Simulation summary

Formula & Symmetry & Method & Remark & Result \\
\hline
rhombohedral Ti$_5$Mo$_3$ & R-3m & r2SCAN meta-GGA & - & unit cell volume (hexagonal axes) 388.3 Å³; number of formula units Z 3 \\
tetragonal HfV$_2$O$_4$ & I4$_1$/amd & HSE03 & - & unit cell volume 291.0 Å³; number of formula units Z 4 \\
YNiAlSi & Cmcm & r2SCAN meta-GGA & - & unit cell volume (Z = 4) 273.9 Å³ \\
hexagonal TiZrN$_2$ & P-6m2 & DFT (PBE) & - & unit cell volume 43.49 Å³; number of atoms in the cell 4; volume per atom 10.87 Å³ \\
monoclinic SnCd$_3$S$_4$ & Pm & DFT-LDA & - & unit cell volume 194.0 Å³; number of atoms in the cell 8; volume per atom 24.26 Å³ \\
orthorhombic ScAlC & Cmcm & r2SCAN meta-GGA & - & unit cell volume 170.3 Å³; number of formula units Z 4 \\
monoclinic BeSO$_4$·H$_2$O & Cc & DFT (PBE) & - & unit cell volume 389.9 Å³; number of formula units Z 4 \\
orthorhombic CaMgTe$_2$ & Pna2$_1$ & r2SCAN meta-GGA & - & unit cell volume (16 atoms) 576.5 Å³; volume per atom 36.03 Å³ \\
tetragonal CaPd$_2$Ga$_2$ & I4/mmm & r2SCAN meta-GGA & - & unit cell volume (Z = 2) 186.8 Å³ \\
triclinic GaAlTe$_2$ & P-1 & r²SCAN+rVV10 & - & unit cell volume (24 atoms) 743.8 Å³; volume per atom 30.99 Å³ \\
Mg3La3Cu2AuZn3 & Imm2 & PET-OMat-S (machine-learned potential) & - & unit cell volume 522.4 Å³; number of formula units Z 2; volume per atom 21.76 Å³ \\
triclinic InPS$_3$Se & P1 & DFT (PBEsol) & - & unit cell volume (Z = 1) 148.5 Å³ \\
γ-MoC & P-6m2 & DFT (PBEsol) & - & unit cell volume 20.27 Å³; number of atoms in the cell 2 \\
Au7Pt & I4/mmm & r2SCAN meta-GGA & - & unit cell volume 275.3 Å³; number of formula units Z 2 \\
ThC2 & I4/mmm & r2SCAN meta-GGA & - & unit cell volume (Z = 2) 92.52 Å³ \\
orthorhombic CsLiHgTe$_2$ & Cmme & DFT (PBEsol) & - & unit cell volume (20 atoms) 697.6 Å³ \\
WMo3Te8 & P-6m2 & rev-vdW-DF2 & - & unit cell volume 304.8 Å³; number of formula units Z 1; volume per atom 25.40 Å³ \\
tetragonal RuCu$_3$Al$_4$ & P4/mmm & OFR2 & - & unit cell volume (8 atoms) 103.5 Å³ \\
rhombohedral ZnAlAsSe & R3m & DFT (PBEsol) & - & unit cell volume (hexagonal axes, Z = 3) 271.8 Å³; volume per atom 22.65 Å³ \\
triclinic MoBrCl$_3$ & P-1 & r²SCAN+U+rVV10 & - & unit cell volume (Z = 2) 257.8 Å³ \\
AgV4GaC2 & P-6m2 & PET-OMAD-S (machine-learned potential) & - & unit cell volume 94.97 Å³; number of atoms in the cell 8; volume per atom 11.87 Å³ \\
hexagonal LuHBr$_2$ & P6$_3$/mmc & rev-vdW-DF2 & - & unit cell volume (Z = 2) 167.5 Å³ \\
trigonal Al$_4$Se$_3$SCl$_4$ & P3m1 & rVV10 & - & unit cell volume 306.8 Å³; number of formula units Z 1 \\
tetragonal LaCrCl$_2$F$_4$ & I4/mmm & DFT-LDA & - & unit cell volume (16 atoms) 346.5 Å³ \\
orthorhombic MgLaAgSi$_2$ & F222 & OFR2 & - & unit cell volume 399.1 Å³; number of atoms in the cell 20 \\
rhombohedral Sn$_5$Pb$_4$Si & R3m & DFT (PBE) & - & unit cell volume (hexagonal axes) 1127 Å³; number of atoms in the cell 30; volume per atom 37.57 Å³ \\
rhombohedral ScLa$_2$FeO$_6$ & R-3 & r2SCAN meta-GGA & not the ground state & unit cell volume (hexagonal axes, 30 atoms) 381.7 Å³; volume per atom 12.72 Å³ \\
CaCu5 & P6/mmm & PET-MAD-S 1.6 (machine-learned potential) & - & unit cell volume 88.36 Å³; number of formula units Z 1 \\
1T-RhTe2 & P-3m1 & rev-vdW-DF2 & - & unit cell volume (3 atoms) 72.51 Å³; volume per atom 24.17 Å³ \\
trigonal KLa$_2$PTe$_2$ & P-3m1 & r²SCAN+rVV10 & - & unit cell volume (Z = 1) 205.4 Å³ \\
Zr2Ge & I4/mcm & HSE06 hybrid DFT & - & unit cell volume 238.7 Å³; number of formula units Z 4 \\
tetragonal TiTe$_3$ (titanium tritelluride) & P4/mmm & r2SCAN meta-GGA & - & unit cell volume (Z = 1) 115.5 Å³; volume per atom 28.87 Å³ \\